Calculated properties

The (001) surface of AlCuGeSe$_{4}$ [I$\bar{4}$] (outermost layer a half layer of Al, subsurface 2 Se, from the bulk band edges) was studied in HSE06, where its surface EA equals 4.14 eV.
Pb$_{2}$Rh$_{2}$Hf$_{3}$ [I4/mmm] was studied in r²SCAN (remark: the magnetic order is undecided), where its magnetic moment equals 0.04 Bohr magnetons per atom.